DFT results

KScSn<sub>2</sub>O<sub>6</sub> (P4/mmm, tetragonal) was studied in GGA-PBEsol, where its volume of the conventional unit cell (10 atoms) equals 127.9 Å³.